Simulation summary

formula, space group, system, method, result
Nb2 O6 Ta1, "P42/mnm, No. 136", -, r2SCAN, imaginary part of the interband dielectric function at 3 eV 0.41; imaginary part of the interband dielectric function at 5 eV 5.1
Al2 Ba1 Ge2, "I4/mmm, No. 139", -, r2SCAN, Ba 5d PDOS at EF (states/eV/Ba atom) 0.14; Al 3p PDOS at EF (states/eV/Al atom) 0.036; Ge 4s PDOS at EF (states/eV/Ge atom) 0.010; Ge 4p PDOS at EF (states/eV/Ge atom) 0.29
Ca1 La6 Se8, "Fm-3m, No. 225", -, r²SCAN+rVV10, imaginary part of the interband dielectric function at 0.5 eV 1.2; imaginary part of the interband dielectric function at 0.75 eV 0.62; imaginary part of the interband dielectric function at 1 eV 1.5; imaginary part of the interband dielectric function at 1.25 eV 3.6; imaginary part of the interband dielectric function at 1.5 eV 1.4; imaginary part of the interband dielectric function at 2 eV 1.6
TlIF, P21/c, -, r²SCAN+rVV10, 2p orbital population per F atom (occupied states) 5.6; occupied F 2p band centre relative to the VBM -2.99 eV
O5 Os2, "C2/c, No. 15", -, r2SCAN, mean atoms-in-molecules (AIM) basin volume for Os 10.7 Å^3; mean atoms-in-molecules (AIM) basin volume for O 10.9 Å^3
At2 Pb3 Te2, "C2/m, No. 12", -, r²SCAN+SOC, magnitude of the valence-band spin splitting 0.00 meV; VB spin-splitting coefficient α 0.00 eV Å; conduction-band spin splitting Δc 0.00 meV; conduction-band spin-splitting coefficient α 0.00 eV Å
ordered Cd0.75Zn0.25Se0.75Te0.25, "Pm, No. 6", -2.4% biaxial strain in the (010) plane, r2SCAN, lowest zone-centre optic mode frequency (negative when imaginary) 32.87 1/cm
Na1 Te8 V5, "Cm, No. 8", -, r²SCAN+rVV10, ΔE_hull 43 meV per atom; cohesive energy Ec 3.87 eV per atom; mass density 5.97 g cm⁻³; SOC-corrected formation energy -0.588 eV per atom